Simulation summary

NbTa₂W (P4/mmm) was studied in r²SCAN, where its volume of the conventional unit cell (Z = 1) equals 69.60 Å³ and its volume per atom equals 17.40 Å³.
Within r2SCAN+rVV10, Al₂GeSb₂ (P4̄2₁m) is found to have a volume of the conventional unit cell of 1114 Å³ and a number of atoms in the cell of 40.
Within MS1, CHf₄NSi₂ (P3̄m1) is found to have a volume of the conventional unit cell (8 atoms) of 119.6 Å³.
CaMg2AsP (Cmmm) was studied in GGA-PBEsol, where its volume of the conventional unit cell (20 atoms) equals 435.3 Å³.
GeIO₆Rb (P312) was studied in r²SCAN, where its volume of the conventional unit cell equals 141.2 Å³ and its number of atoms in the cell equals 9.
Within GGA-PBE, LiOPrSe (P4/nmm) is found to have a volume of the conventional unit cell (Z = 2) of 151.3 Å³.
MoNb (Cmmm) was studied in r²SCAN, where its volume of the conventional unit cell (Z = 2) equals 66.65 Å³.
Within r²SCAN, Pd2B (Pnnm) is found to have a volume of the conventional unit cell (Z = 2) of 76.15 Å³.